{"compound": "In(O2)F4", "space_group": "C2/m", "method": "r2SCAN+rVV10", "electron occupation of the 5s subshell per indium atom": 0.4, "occupied In 5s band centre relative to the VBM [eV]": -4.50, "electron occupation of the 5p subshell per indium atom": 0.5, "occupied In 5p band centre relative to the VBM [eV]": -2.99, "electron occupation of the 2p subshell per oxygen atom": 3.4, "occupied O 2p band centre relative to the VBM [eV]": -6.74}